Formula, Space group, Method, Result
SnSiS4, #115, PBE+D3(BJ), unit-cell volume 137.6 Å³; number of formula units Z 1
AgNaO, #129, PBE, unit-cell volume (6 atoms) 92.85 Å³
ordered PbZr0.5Ti0.5O3, #123, AM05+U, unit-cell volume 132.6 Å³; number of atoms in the cell 10
BeLiVO4, I-4, PBEsol, unit-cell volume (14 atoms) 154.9 Å³
ordered ZnSnAsP0.5Sb0.5, #1, SevenNet-0 (machine-learned potential), unit-cell volume (8 atoms) 213.8 Å³
NbO, #221, r2SCAN, unit-cell volume (6 atoms) 75.00 Å³
Ba3B2P4, #19, PET-OMat-S (machine-learned potential), unit-cell volume 1086 Å³; number of formula units Z 4
Cs3CrBr6, #14, r2SCAN+U+rVV10, unit-cell volume 769.0 Å³; number of atoms in the cell 20
LiCl·6H2O, #42, r2SCAN+D3, unit-cell volume 610.4 Å³; number of formula units Z 4
CoNiGeSi, #11, revPBE, unit-cell volume (Z = 2) 103.6 Å³
cubic perovskite CsCaF3, -, PBEsol, unit-cell volume 90.73 Å³; number of formula units Z 1; volume per atom 18.15 Å³
Rb2Al2Se3S, #1, WC, unit-cell volume 244.5 Å³; number of formula units Z 1
Ni4CoFe4S8, #216, PBE, unit-cell volume 959.5 Å³; number of atoms in the cell 68
Mg2PbSnS4, #10, HSE06, unit-cell volume (8 atoms) 172.9 Å³
ScPt2Pd, #123, r2SCAN, unit-cell volume (4 atoms) 62.89 Å³
α-CTa2, -, r2SCAN, unit-cell volume 41.47 Å³; number of formula units Z 1
TiSe2, #227, r2SCAN, unit-cell volume (Z = 16) 1083 Å³
Ge(SO4)2, C2/m, r2SCAN+rVV10, unit-cell volume 270.4 Å³; number of atoms in the cell 22
L12 TiAl3, #221, PBEsol, unit-cell volume 61.61 Å³; number of atoms in the cell 4
AuCuInGaSe4, I-4, r2SCAN, unit-cell volume (Z = 2) 392.4 Å³; volume per atom 24.53 Å³
HfGe2, Cmcm, PBEsol, unit-cell volume 208.9 Å³; number of atoms in the cell 12
Li2AgO2, #115, r2SCAN, unit-cell volume 106.8 Å³; number of atoms in the cell 10
Fr3K2AgSbP, #160, PBEsol, unit-cell volume (hexagonal axes) 915.5 Å³; number of atoms in the cell 24
LiYbAs, #62, r2SCAN, unit-cell volume 238.3 Å³; number of atoms in the cell 12; volume per atom 19.86 Å³
TiC, #194, PBEsol, unit-cell volume (Z = 2) 42.07 Å³
Ti5WZn2, #139, PBEsol, unit-cell volume 248.2 Å³; number of formula units Z 2
Ir2Pt, #71, AM05, unit-cell volume (Z = 2) 85.64 Å³; volume per atom 14.27 Å³
In4N3Sb, #6, LDA, unit-cell volume (8 atoms) 150.7 Å³
Sn4C3Ge, #160, r2SCAN+rVV10, "unit-cell volume (hexagonal axes, 24 atoms) 449.2 Å³"
SrGe2As2, #166, r2SCAN+rVV10, unit-cell volume (hexagonal axes) 355.1 Å³; number of atoms in the cell 15
Cs2NiCl5, P4/mmm, r2SCAN+U+rVV10, unit-cell volume 248.9 Å³; number of atoms in the cell 8
Li3(SO4)Br, #129, r2SCAN, unit-cell volume (18 atoms) 214.2 Å³